Computed values

crystal; space group; method; result
Mn4PaSnS8; R3m, No. 160; r2SCAN meta-GGA; "conventional cell volume (hexagonal axes, Z = 3) 924.4 Å³; volume per atom 22.01 Å³"
TmPt2Sn; P63/mmc; r2SCAN meta-GGA; "unit cell volume 157.2 Å³; number of atoms in the cell 8"
ZrIn2Ga; I4/mmm, No. 139; DFT-LDA; "unit cell volume 156.5 Å³; number of atoms in the cell 8"
rock-salt CsCl; Fm-3m, No. 225; PET-OMat-S (machine-learned potential); "unit cell volume (Z = 4) 355.1 Å³; volume per atom 44.38 Å³"